Simulation summary

1. 3R-copper aluminum dioxide: HSE06+BSE median energy of the optical transitions 4.876 eV
2. Zr₆C₂B (space group P3̄1m): HSE density of states within about 0.2 eV of the Fermi level 0.442 states/eV per atom
3. LaInF₆ (space group Fm3̄m): PET-MAD-S 1.6 (machine-learned potential) shear modulus (Hill average) 23.37 GPa, Young's modulus (Hill average) 63.45 GPa, elastic constant C11 184.4 GPa, elastic constant C12 19.17 GPa, elastic constant C44 6.27 GPa, Poisson's ratio (Hill average) 0.357
4. monoclinic sodium metathioantimonite, V_S center: the study of a defect (r²SCAN, against HSE06's band edges) defect's formation energy in mid-gap, under the growth that favours it 0.99 eV